DFT results

r2SCAN predicts that Co2FeW (No. 225) has a cell volume (Z = 4) of 199.0 Å³ and a volume per atom of 12.44 Å³.

MS2 gives ZnO a cell volume of 47.59 Å³ and a number of atoms in the cell of 4.

r2SCAN gives OsK2Br6 (No. 12) a cell volume of 560.0 Å³, a number of atoms in the cell of 18 and a volume per atom of 31.11 Å³.

PBEsol gives DyVO4 (I41/amd) a cell volume of 314.6 Å³ and a number of atoms in the cell of 24.

PBEsol predicts that NbHf3N4 (No. 221) has a cell volume (8 atoms) of 89.21 Å³.

PBEsol predicts that Zr3CN (No. 155) has a cell volume (hexagonal axes, Z = 6) of 436.9 Å³.

PBE gives PtRh (No. 166) a cell volume (hexagonal axes, Z = 3) of 89.45 Å³.

r2SCAN predicts that TeSe3O9 (No. 9) has a cell volume of 772.7 Å³, a number of atoms in the cell of 52 and a volume per atom of 14.86 Å³.

r2SCAN predicts that Ni4EuLa (No. 216) has a cell volume (24 atoms) of 381.1 Å³.

MACE-MPA-0 (machine-learned potential) predicts that Cd2GeSe4 (No. 39) has a cell volume of 802.4 Å³, a number of formula units Z of 4 and a volume per atom of 28.66 Å³.

r²SCAN+rVV10 predicts that OsP4 (No. 2) has a cell volume of 162.2 Å³ and a number of atoms in the cell of 10.

PET-OMat-S (machine-learned potential) predicts that Pb2GaFe5 (No. 139) has a cell volume of 249.3 Å³ and a number of atoms in the cell of 16.